formula, space group, theory, remark, result
ZnGe₈S, "Imm2, #44", DFT-r2SCAN, -, net magnetic moment 0.00 μB per formula unit
NaInSi₂O₆ pyroxene, -, DFT-r2SCAN, -, total magnetic moment 0.00 μB per formula unit
Mn2InGa, P4/mmm, SCAN+rVV10, another spin order may be lower, net magnetic moment per f.u. 6.91 Bohr magnetons
cobalt ruthenium palladium silicide (Co₃RuPd₄Si₄), "I-42m, #121", DFT-PBEsol, another spin order may be lower, total magnetic moment 1.38 μB/formula unit
SrB6O10, P1, DFT-r2SCAN, -, net magnetic moment per f.u. 0.00 Bohr magnetons
intermetallic Mg₂PtCd, "Fm-3m, #225", DFT-r2SCAN, -, total magnetic moment 0.00 μB per formula unit
KNaCo2O4, I-4, DFT-r2SCAN, -, net moment per formula unit 0.00 μB
magnesium cadmium zinc telluride (MgCdZn₂Te₄), "I-42m, #121", DFT-HSE06, -, total magnetic moment 0.00 μB/formula unit
calcium titanium chromium oxide (Ca₂TiCrO₆), "P4/mmm, #123", DFT-PBEsol, another spin order may be lower, net magnetic moment per f.u. 2.0 Bohr magnetons
intermetallic Y₂Ni₂Sn, "Immm, #71", DFT-r2SCAN, -, total magnetic moment per formula unit 0.00 μB
Ba₂LaPN₄, "P2₁/m, #11", DFT-r2SCAN, -, net moment per formula unit 0.00 μB
LBO (LiB₃O₅), "Pna2₁, #33", DFT-HSE06, -, magnetic moment 0.00 μB/formula unit
lanthanum chromium nickel oxide (La₂CrNiO₆), "R-3, #148", r2SCAN+rVV10, another spin order may be lower, magnetic moment 4.0 μB per formula unit
intermetallic ReIr₂Al₄, "I4₁/amd, #141", revTPSS, -, total moment μ_tot 0.00 μB per formula unit
Ba₈Bi₁₅AsO₄₈, "P312, #149", DFT-r2SCAN, -, magnetic moment 0.00 μB/formula unit
thallium silver tantalum sulfide (Tl₂AgTaS₄), "Fddd, #70", r2SCAN+rVV10, -, total magnetic moment per formula unit 0.00 μB
Y6FeAs2, Pmc21, DFT-r2SCAN, -, total spin moment 2.42 μB/formula unit
Mo₃S₂Cl₆, "P3m1, #156", DFT-PBEsol, -, magnetic moment 0.00 μB/formula unit
RbScSn2O6, C2/m, DFT-r2SCAN, -, total magnetic moment 0.00 μB per formula unit
Cs2KMnF6, Fm-3m, RPBE, -, net magnetic moment 4.0 μB/formula unit
intermetallic LiSrIn₄, "Cmcm, #63", r2SCAN+rVV10, -, magnetic moment per formula unit 0.00 μB
orthorhombic bixbyite Mn₂O₃, -, revPBE, in its own antiferromagnetic order, net magnetic moment 0.00 μB/formula unit
zirconium vanadium telluride (Zr₃VTe₈), "R-3m, #166", r2SCAN+D3(BJ), "doubtful: the cells may be in different spin or electronic states, so their differences needn't come from the stated change; another spin order may be lower", magnetic moment per formula unit 1.67 μB
potassium strontium arsenide (KSrAs), "P6₃/mmc, #194", DFT-HSE06, -, magnetic moment 0.00 μB/formula unit